According to r2SCAN+rVV10, MoHg₃Na₂K₂S₈ [P2, no. 3] has a volume of the conventional unit cell (16 atoms) of 403.5 Å³.
According to DFT-PBEsol, Ru has a volume of the conventional unit cell (2 atoms) of 26.64 Å³ and a volume per atom of 13.32 Å³.
According to DFT (LDA), SnSi5 [Imm2] has a volume of the conventional unit cell (Z = 2) of 262.1 Å³.
At the DFT (LDA) level, BiTe [F-43m, no. 216] shows a volume of the conventional unit cell (Z = 4) of 348.7 Å³.
At the r2SCAN+rVV10 level, CuSe2 [P1] shows a volume of the conventional unit cell (6 atoms) of 137.8 Å³.
According to DFT-r2SCAN, Cd₃SnSe₂Te₂ [C2/m, no. 12] has a volume of the conventional unit cell (16 atoms) of 426.2 Å³ and a volume per atom of 26.64 Å³.
At the DFT (LDA) level, AlLuSc₂O₆ [R3, no. 146] shows a volume of the conventional unit cell (hexagonal axes, Z = 3) of 328.6 Å³.
At the r2SCAN0 level, orthorhombic ScLaO₃ shows a volume of the conventional unit cell (20 atoms) of 263.4 Å³ and a volume per atom of 13.17 Å³.